crystal & symmetry & theory & remark & result \\
\hline
ice XIc (dihydrogen monoxide) & - & r2SCAN+D4 & - & unit cell volume (12 atoms) 119.5 Å³ \\
Ga$_{2}$Sc$_{4}$N & I4/mmm & r2SCAN+rVV10 & - & unit cell volume (14 atoms) 258.9 Å³ \\
BiNa$_{3}$S$_{4}$ & I$\bar{4}$2m & GGA-PBEsol & - & unit cell volume 471.6 Å³; number of formula units Z 2 \\
β-acetonitrile (ethanenitrile) & - & r2SCAN+D4 & - & unit cell volume 231.0 Å³; number of formula units Z 4 \\
Rb2Pb2O3 & I213 & r²SCAN & - & unit cell volume 673.4 Å³; number of atoms in the cell 28 \\
AgPN2 & I-42d & HSE & - & unit cell volume (16 atoms) 176.0 Å³ \\
indium(II) sulfide (InS) & R$\bar{3}$m & HSE06+D3 & - & unit cell volume (hexagonal axes) 305.9 Å³; number of atoms in the cell 12 \\
LaBiO2Cl2 & P4mm & GGA-PBEsol & - & unit cell volume 111.5 Å³; number of atoms in the cell 6; volume per atom 18.59 Å³ \\
Ir$_{5}$FeMn$_{2}$B$_{2}$ & P4/mbm & r²SCAN & - & unit cell volume (Z = 2) 253.6 Å³ \\
Al$_{4}$NiCo$_{5}$Ti$_{2}$ & I4/mmm & OFR2 & - & unit cell volume (24 atoms) 283.3 Å³ \\
monoclinic disilver carbonate & - & HSE & - & unit cell volume 163.7 Å³; number of atoms in the cell 12 \\
AlZnCu$_{2}$Pt$_{4}$ & P4/mmm & r²SCAN & - & unit cell volume (Z = 1) 110.2 Å³ \\
CoZn$_{2}$TeO$_{6}$ & C2/c & r2SCAN+U & - & unit cell volume 459.6 Å³; number of atoms in the cell 40 \\
RbKSiF$_{2}$Cl$_{4}$ & Cm & GGA-PBEsol & - & unit cell volume 426.0 Å³; number of atoms in the cell 18 \\
Zn$_{2}$AuCa$_{4}$ & I4/mmm & r²SCAN & - & unit cell volume (14 atoms) 385.6 Å³ \\
Al$_{4}$P$_{3}$As & R$\bar{3}$m & r²SCAN & - & unit cell volume (hexagonal axes) 398.6 Å³; number of formula units Z 3 \\
NiLi7 & Fm-3m & GGA-PBEsol & - & unit cell volume (Z = 4) 505.5 Å³ \\
SnZnO$_{2}$F$_{2}$ & Pmma & r²SCAN & - & unit cell volume 284.9 Å³; number of atoms in the cell 24 \\
wurtzite beryllium monosulfide & - & PET-OMat-S (machine-learned potential) & - & unit cell volume (4 atoms) 58.13 Å³ \\
nickel(II) selenite (NiSeO$_{3}$) & Pnma & r²SCAN & not the ground state & unit cell volume (20 atoms) 218.5 Å³ \\
hcp xenon & P6$_{3}$/mmc & r2SCAN+rVV10 & - & unit cell volume 114.5 Å³; number of atoms in the cell 2 \\
BaSrZr2O6 & P4/mmm & TPSS & - & unit cell volume (10 atoms) 146.9 Å³; volume per atom 14.69 Å³ \\
Sr5Tl3 & I4/mcm & r²SCAN & - & unit cell volume (32 atoms) 1259 Å³ \\
SnTiZr$_{2}$N$_{4}$Cl$_{4}$ & Fmm2 & r2SCAN+rVV10 & - & unit cell volume 906.3 Å³; number of formula units Z 4 \\
SnTaTi$_{2}$ & P4$_{2}$/mmc & r2SCAN+SOC & - & unit cell volume (Z = 2) 144.7 Å³ \\
IrNi4Ag & P3m1 & HISS & - & unit cell volume (6 atoms) 79.42 Å³ \\
Au$_{2}$V & Cmcm & r²SCAN & - & unit cell volume (12 atoms) 200.3 Å³ \\
Fe$_{2}$Ba$_{3}$O$_{7}$ & Cmcm & r2SCAN+U & - & unit cell volume 669.6 Å³; number of formula units Z 4 \\
ordered Ga$_{0.5}$Al$_{0.5}$As$_{0.75}$Sb$_{0.25}$ & C2 & optB86b-vdW & - & unit cell volume 395.6 Å³; number of atoms in the cell 16 \\
dimagnesium silicide (Mg$_{2}$Si) & Fm$\bar{3}$m & SG4 & - & unit cell volume (Z = 4) 251.8 Å³; volume per atom 20.98 Å³ \\
Ga$_{2}$AgIr$_{4}$Fe & P4/mmm & GGA-PBEsol & - & unit cell volume (8 atoms) 112.2 Å³ \\
manganese disulphide (MnS$_{2}$) & P$\bar{3}$m1 & rev-vdW-DF2 & - & unit cell volume (3 atoms) 50.86 Å³ \\